SnAuIn₃ in Cm, no. 8 by PBE => conventional cell volume 262.2 Å³, number of atoms in the cell 10, volume per atom 26.22 Å³
TaSiGe in P3₁12, no. 151 by PBEsol => conventional cell volume 135.4 Å³, number of atoms in the cell 9
Rb2MnI5Br in I4mm by PBEsol => conventional cell volume 656.5 Å³, number of atoms in the cell 18, volume per atom 36.47 Å³
zinc-blende BeS by r²SCAN+rVV10 => conventional cell volume (8 atoms) 114.6 Å³, volume per atom 14.33 Å³
Au₃Cs₃P₂ in R3̄m, no. 166 by PBEsol => conventional cell volume (hexagonal axes, Z = 3) 740.9 Å³, volume per atom 30.87 Å³
NbTi₃N in Pm3̄m, no. 221 by r²SCAN+SOC => conventional cell volume 72.37 Å³, number of atoms in the cell 5
Ga5Al3N8 in Amm2 by r2SCAN => conventional cell volume 353.3 Å³, number of atoms in the cell 32
alpha-Bi by BLYP (remark: doubtful: it relaxed to a cell whose proportions differ from the given one's by over 8%) => conventional cell volume (hexagonal axes, 6 atoms) 250.8 Å³
K2Mg(TeO3)2 in R-3m by r²SCANh => conventional cell volume (hexagonal axes) 546.8 Å³, number of formula units Z 3
GaCrSe₃ in Cmc2₁, no. 36 by rVV10 => conventional cell volume (Z = 4) 462.0 Å³
Zr₂PbBaO₆ in Amm2, no. 38 by BLYP => conventional cell volume (20 atoms) 312.9 Å³
Zn₂CuNiAg₂Ti₂ in P4̄m2, no. 115 by HSE06 => conventional cell volume (8 atoms) 117.2 Å³
Al₃Cr₄Hf in P4/mmm, no. 123 by PBEsol => conventional cell volume 114.9 Å³, number of atoms in the cell 8
AgPd6AuSn4 in P-3m1 by PBE => conventional cell volume (Z = 1) 214.0 Å³
SiO2 in P6422 by Vashishta (force field) => conventional cell volume (Z = 3) 120.0 Å³, volume per atom 13.33 Å³
GaMnSe₂Cl in P2/m, no. 10 by LDA (remark: not the ground state) => conventional cell volume (Z = 1) 105.7 Å³
SrSc2B2O7 in R32 by PBEsol => conventional cell volume (hexagonal axes, 36 atoms) 591.4 Å³, volume per atom 16.43 Å³
YGaInP₃ in P6₃mc, no. 186 by r2SCAN => conventional cell volume (Z = 2) 308.7 Å³
SrBe2Si2 in I4/mmm by PBE => conventional cell volume 162.3 Å³, number of formula units Z 2, volume per atom 16.23 Å³
B32 GaLi by PBE => conventional cell volume 244.5 Å³, number of formula units Z 8
V₂Na₂B₂O₉ in P3̄, no. 147 by r2SCAN => conventional cell volume (Z = 1) 184.7 Å³, volume per atom 12.31 Å³
CaBeAs2 in Fmm2 by r2SCAN => conventional cell volume 613.1 Å³, number of atoms in the cell 32
Ti₄AlSe₄S₄ in F4̄3m, no. 216 by r2SCAN => conventional cell volume (52 atoms) 1112 Å³, volume per atom 21.39 Å³
MnO₂ in I4/m, no. 87 by r²SCANh => conventional cell volume 265.2 Å³, number of formula units Z 8
ordered Sc₀.₇₅Ga₀.₂₅N in I4/mmm, no. 139 by PBEsol => conventional cell volume 172.7 Å³, number of atoms in the cell 16, volume per atom 10.79 Å³
BiAl₂Ti₃ in P4/nmm, no. 129 by r2SCAN => conventional cell volume (Z = 2) 241.3 Å³
ZrMg₆Y in P6̄m2, no. 187 by r2SCAN => conventional cell volume (Z = 1) 186.3 Å³
Ni2CuSn in Fm-3m by HSE06 => conventional cell volume (16 atoms) 208.0 Å³, volume per atom 13.00 Å³
Be₂Sr₃O₅ in P2₁/c, no. 14 by r2SCAN => conventional cell volume 278.4 Å³, number of formula units Z 2
C14 Mn₂Sc in P6₃/mmc, no. 194 by B3LYP => conventional cell volume (Z = 4) 224.0 Å³
CoTa₃B₄ in Pmmm, no. 47 by r2SCAN => conventional cell volume (32 atoms) 329.6 Å³
Ag₃Ni₅ in Cmmm, no. 65 by PBEsol => conventional cell volume (Z = 2) 203.3 Å³